DFT results

Rb3Sc2Cl9 in R-3c, at 300 K by r2SCAN+rVV10 → phonon frequency below which 50% of the heat is carried 33 cm^-1, phonon frequency below which 90% of the heat is carried 316 cm^-1